[hybrid DFT (HSE06)] Hf₃ZrC (Pm3̄m): formation energy = -0.25 eV per atom
[HSEsol] TlAg4Zn8Al3Te16 (P-4m2): formation energy = -0.48 eV per atom
[r2SCAN+rVV10] KGaCl3 (P21/c): formation energy = -1.74 eV per atom
[hybrid DFT (HSE06)] MgTi (Cmme) (remark: doubtful: it includes the strain energy of another functional's geometry): formation energy = 0.03 eV per atom
[DFT (r2SCAN)] TlPbBr3 (R3c): formation energy = -1.13 eV per atom
[r2SCAN+U] MnVO₄ (Pc): formation energy = -2.17 eV per atom
[DFT (r2SCAN)] Rb₂Ti(PO₄)₂ (P3̄): formation energy = -2.69 eV per atom
[DFT (r2SCAN)] ScTi₃C₂S₂ (P3m1): formation energy = -1.42 eV per atom
[r2SCAN+U+rVV10] AgVNO₅ (P2₁/c): formation energy = -1.14 eV per atom
[DFT (r2SCAN)] LaPtPO (P4/nmm): formation energy = -2.10 eV per atom
[r2SCAN+rVV10] InHfF₅ (Immm): formation energy = -3.31 eV per atom
[r2SCAN+rVV10] Hf(HPO₃)₂ (P3̄m1): formation energy = -2.36 eV per atom
[r2SCAN+U] NiW₂O₆ (Immm): formation energy = -1.85 eV per atom
[DFT (r2SCAN)] TiVB2 (P21/m), 4 + 4 superlattice: formation energy = -0.88 eV per atom
[DFT (r2SCAN)] Nb₈CuNi₃ (C2/m): formation energy = -0.07 eV per atom
[r2SCAN+rVV10] NdTh (R3̄m): formation energy = 0.05 eV per atom
[r2SCAN+rVV10] PuAuBi₂ (P4/nmm): formation energy = -0.50 eV per atom
[PET-OMat-S (machine-learned potential)] Ti₄CoSe₈ (C2/m): formation energy = -1.02 eV per atom
[DFT-PBEsol] MgVCoPd₅ (P4/mmm): formation energy = -0.37 eV per atom
[DFT (LDA)] VAu (P21/m): formation energy = -0.02 eV per atom
[DFT (r2SCAN)] FeRhSe₄ (P2₁/c): formation energy = -0.37 eV per atom
[r2SCAN+rVV10] Ag2In2TeSe3 (C2): formation energy = -0.45 eV per atom
[DFT (r2SCAN)] Mg₂Cu₆Ga₅ (Pm3̄): formation energy = -0.19 eV per atom
[DFT-PBEsol] Al8P7As (P3m1): formation energy = -0.56 eV per atom
[r2SCAN+rVV10] SbBO₃ (P2₁/c): formation energy = -2.00 eV per atom
[DFT-PBEsol] MgY₃Ir₃Zn₂ (Amm2): formation energy = -0.63 eV per atom
[r2SCANh] rock-salt CaO (Fm-3m): formation energy = -3.22 eV per atom [measured: formation enthalpy -635.09 kJ/mol, or -3.2911 eV/atom (lime, 298 K, calorimetry)]
[r2SCAN+U] epsilon-titanium(II) oxide: formation energy = -2.61 eV per atom [measured: TiO (honquiite, Fm-3m): formation enthalpy -542 kJ/mol (298.15 K)]
[PET-MAD-S 1.6 (machine-learned potential)] BaSnS₃ (Pnma): formation energy = -1.38 eV per atom
[r2SCAN+rVV10] Pt₆Cu₅Sn (Immm): formation energy = -0.27 eV per atom
[DFT (r2SCAN)] Li₂PbSiS₄ (I4̄2m): formation energy = -1.09 eV per atom
[DFT (r2SCAN)] half-Heusler MgCuBi (F-43m): formation energy = -0.15 eV per atom